PET-OMat-S+D3(BJ) (machine-learned potential) predicts that GaAlB2N4 (Cm) has a cell volume of 132.6 Å³, a number of atoms in the cell of 16 and a volume per atom of 8.289 Å³.

PET-MAD-S 1.6 (machine-learned potential) gives B2 ScCd (Pm-3m) a cell volume (2 atoms) of 44.08 Å³.

r2SCAN gives monoclinic C2 S5 Se1 Tl4 (C2) a cell volume of 625.4 Å³ and a number of formula units Z of 2.

HISS gives B2 CoFe (Pm-3m) a cell volume (Z = 1) of 23.62 Å³.

r2SCAN+rVV10 gives Ba6CeO8 (Fm-3m) a cell volume of 1284 Å³, a number of atoms in the cell of 60 and a volume per atom of 21.40 Å³.

LDA gives monoclinic Al2 Ga1 In1 N3 Sb1 (Pm) a cell volume of 131.0 Å³ and a number of atoms in the cell of 8.

optB88-vdW predicts that SnO (Pmn21) has a cell volume (Z = 2) of 83.13 Å³.

PBE gives orthorhombic B1 C1 Ga3 Pt3 (Amm2) a cell volume (Z = 2) of 247.3 Å³.

PET-OMat-S (machine-learned potential) predicts that tetragonal Ba2 Fe1 O6 Ta1 (P4/mmm) (remark: not the ground state) has a cell volume (Z = 1) of 138.8 Å³ and a volume per atom of 13.88 Å³.

PET-OMat-S (machine-learned potential) gives orthorhombic Ge1 Si3 Ta2 (F222) a cell volume of 396.2 Å³ and a number of formula units Z of 4.

r2SCAN+rVV10 gives α-Sn (Fd-3m) a cell volume of 279.2 Å³ and a number of atoms in the cell of 8.

PBEsol gives hexagonal Cr2 Sc1 (P63/mmc) a cell volume (Z = 4) of 172.0 Å³.

HSE06 gives tetragonal O4 Pb2 Ti1 (I4/mmm) a cell volume (14 atoms) of 195.5 Å³.

r2SCAN gives cubic Si31 Ti1 (I-43m) a cell volume (Z = 2) of 1310 Å³.

r2SCAN gives triclinic Ge8 K15 Na1 O33 Zn8 (P1) a cell volume of 976.9 Å³, a number of atoms in the cell of 65 and a volume per atom of 15.03 Å³.

PBEsol predicts that monoclinic Ga1 Rh3 Ti2 (C2/m) has a cell volume (Z = 4) of 337.7 Å³.